Simulation summary

La₂ScAlS₆ [P2₁/c, no. 14] / r2SCAN / hull distance: 28 meV per atom / E_coh: 5.45 eV per atom / density ρ: 4.14 g cm⁻³
CeHBr₂ [P6₃/mmc, no. 194] / r²SCAN+rVV10 / hull distance: 0.0 meV per atom / E_coh: 4.15 eV per atom / density ρ: 5.08 g cm⁻³